Computed values

At the DFT-PBEsol level, SrCaMgPAs (Cmc21) (+2.4% biaxial strain in the (100) plane) shows a m_h* (harmonic average over directions) of 0.415 m0, an E(ε) − E(0) of 7.123 meV/atom and a half-trace of the in-plane stress tensor (compression negative) of 1.894 GPa.